| compound | space group | theory | result |
|---|---|---|---|
| cubic potassium bismuthate | Pn3̄ | BEEF-vdW | cell volume V (60 atoms) 1076 Å³; volume per atom 17.94 Å³ |
| CaTl2O2 | R-3m | DFT (LDA) | cell volume V (hexagonal axes) 266.4 Å³; number of atoms in the cell 15 |
| potassium metaniobate (KNbO₃) | P2/c | DFT-r2SCAN | cell volume V (40 atoms) 644.0 Å³; volume per atom 16.10 Å³ |
| VAu₂Cu | Fmmm | DFT-PBE | cell volume V (Z = 8) 507.8 Å³ |
| Pd14GaGe | Amm2 | DFT-r2SCAN | cell volume V 476.8 Å³; number of formula units Z 2; volume per atom 14.90 Å³ |
| C15 CaAl₂ | - | AM05 | cell volume V (Z = 8) 499.2 Å³ |
| Nb₂VMn | Fm3̄m | DFT-r2SCAN | cell volume V 237.5 Å³; number of formula units Z 4 |
| Zn₄(NH₂)₂ClF₅ | Pm | DFT-r2SCAN | cell volume V 203.0 Å³; number of formula units Z 1 |
| Mg₂CuGaSe₄ | Ama2 | DFT-PBEsol | cell volume V 760.5 Å³; number of formula units Z 4 |
| LaRh₄Co₃O₁₂ | Im3̄ | PBE+U | cell volume V (40 atoms) 425.6 Å³; volume per atom 10.64 Å³ |
| half-Heusler TiRuSb | - | DFT (LDA) | cell volume V (12 atoms) 219.5 Å³ |
| Mg6Sb3As | R-3m | DFT-PBEsol | cell volume V (hexagonal axes) 820.4 Å³; number of formula units Z 3 |